DFT results

crystal, space group, theory, result
orthorhombic PdS2, Pbca, hybrid DFT (HSE06), cell volume 265.1 Å³; number of formula units Z 4; volume per atom 22.09 Å³
InLaSr2, Fm-3m, PET-OMat-S (machine-learned potential), conventional cell volume (Z = 4) 612.2 Å³
CNTi2, R-3m, SevenNet-l3i5 (machine-learned potential), unit cell volume (hexagonal axes) 118.6 Å³; number of formula units Z 3
CsCl-type HgLa, Pm-3m, RPBE, volume of the conventional unit cell (Z = 1) 62.83 Å³